DFT results

At the PBE+U level, Mn2NiMoO6 (R3) shows a net moment of 2.0 μB/formula unit.